With PBEsol+D3(BJ), we obtain for AgCd2InS4 in Cm a unit cell volume of 376.1 Å³, a number of atoms in the cell of 16 and a volume per atom of 23.51 Å³.

Calculations on Ag5 Ca3 La3 Mg1 in Imm2, #44 with PBEsol yield a volume of the conventional unit cell of 621.4 Å³ and a number of atoms in the cell of 24.

Calculations on Au8 Ta1 Zr1 in P4/m, #83 with MACE-MPA-0 (machine-learned potential) yield a unit cell volume of 179.4 Å³ and a number of atoms in the cell of 10.

With HSE06, we obtain for Pd1 S2 V1 in P-6m2, #187 a unit cell volume (4 atoms) of 62.19 Å³ and a volume per atom of 15.55 Å³.

With PBE, we obtain for Bi2 O8 Sb1 Ta1 in Cm, #8 a volume of the conventional unit cell of 342.6 Å³ and a number of formula units Z of 2.

Calculations on Hg1 I4 Na2 in I-4, #82 with r2SCAN yield a unit cell volume (14 atoms) of 615.0 Å³.

Calculations on B3 Ga1 N2 P2 in P3m1, #156 with rev-vdW-DF2 yield a unit-cell volume (8 atoms) of 110.3 Å³ and a volume per atom of 13.78 Å³.

Calculations on FeTaO4 in P2/c with r2SCAN+rVV10 yield a cell volume V (12 atoms) of 131.3 Å³.